DFT results

| Formula | Space group | Functional | Result |
|---|---|---|---|
| strontium nickel phosphide SrNi9P5 | P63/mmc, no. 194 | r2SCAN meta-GGA | net magnetization 0.00 Bohr magnetons per atom |
| C6H4Br2S3 | P21/c | r²SCAN+rVV10 | electron effective mass m* 4.30 m₀ |